Calculated properties

Task: estimate the r2SCAN+rVV10 result for C38H30S2 (No. 2).
Answer: electron occupation of the 2p subshell per carbon atom 3.1, electron occupation of the 1s subshell per hydrogen atom 0.7, H 1s-band center vs. VBM (occupied states) -5.75 eV, electron occupation of the 3p subshell per sulfur atom 3.9 and S 3p-band center vs. VBM (occupied states) -4.45 eV

Q: What does RPA+ on HSE06's orbitals give for interstitial zinc (Zn_i) diffusion in monoclinic zirconium oxide (charge state 0) (remark: this method missed its lab check)?
A: The migration energy (at least along the [0 1 0] direction) is 2.79 eV.

Q: What does HSE06 give for LaYCu2O2S2 (P4mm)?
A: The calculated Eg is 2.66 eV.

Task: estimate the r²SCAN result for La2Ir3Ga (No. 166).
Answer: main component Vzz of the EFG tensor at La 6.86 ×10²¹ V/m², (Vxx − Vyy)/Vzz at the La site 0.00, magnitude of CQ(La) 34.2 MHz, position of the highest-frequency peak in the lanthanum NQR spectrum 7.32 MHz, main component Vzz of the EFG tensor at Ga -5.85 ×10²¹ V/m² and (Vxx − Vyy)/Vzz at the Ga site 0.00

Q: What does r2SCAN+U give for TmCrO3 (Pnma)?
A: The separation of the two highest valence bands in the VBM spin channel is 0.00 eV.

Q: What does r²SCAN give for Hf6FeCo5 (No. 71)?
A: The Hf-site μ_spin magnitude (incl. SOC) is 0.22 Bohr magnetons, the Fe-site μ_spin magnitude (incl. SOC) is 1.33 Bohr magnetons, the Co-site μ_spin magnitude (incl. SOC) is 1.39 Bohr magnetons and the total spin moment M_spin with spin–orbit coupling (SOC) is 5.01 μB per formula unit.

Task: estimate the r²SCAN result for TmNi3Ga2 (No. 191).
Answer: perceptual lightness L* 82, CIE 1976 a* coordinate -1, b* value 14 and C* value in CIELAB color space 14

Q: What does HSE06+SOC give for laitakarite (Bi4Se3) (No. 166)?
A: The intrinsic S at room temperature (DOS scattering model) is 11 uV/K and the intrinsic S at T = 600 K (DOS scattering model) is 16 uV/K.

Task: estimate the r2SCAN+rVV10 result for BaSrCu (Pm).
Answer: density ρ 3.71 g/cc

Q: What does r2SCAN+SOC give for BiInO2 (No. 194) (remark: The undoped crystal's own electrons and holes change the coefficient by 10 μV/K or more up to 10²¹ per cm³ at 300 K, up to 10²¹ at 600 K and up to 10²¹ at 900 K, and the second set's often at heavier doping and lower temperature too. Those values, of which some even have their sign reversed, hang on the overlap, and on giving electrons and holes the same relaxation time. r2SCAN can close a real gap)?
A: The undoped electrical conductivity over relaxation time along the a axis at room temperature is 900 ×10¹⁸ per Ω m s, the undoped electrical conductivity over relaxation time along the a axis at 600 K is 900 ×10¹⁸ per Ω m s, the undoped electrical conductivity over relaxation time along the a axis at 900 K is 890 ×10¹⁸ per Ω m s, the intrinsic c-axis conductivity normalised by the relaxation time τ at room temperature is 140 ×10¹⁸ per Ω m s, the intrinsic c-axis conductivity normalised by the relaxation time τ at 600 K is 140 ×10¹⁸ per Ω m s and the intrinsic c-axis conductivity normalised by the relaxation time τ at 900 K is 140 ×10¹⁸ per Ω m s.

Q: What does r²SCAN give for Y5Mg (No. 12)?
A: The electron occupation of the 4d subshell per yttrium atom is 2.1 and the occupied Y 4d band center relative to the Fermi level is -0.87 eV.

Task: estimate the phonons alone in r2SCAN, at 300 K result for NiP2 (Pnnm).
Answer: electron λ_mfp (300 K, r2SCAN) 27.2 nm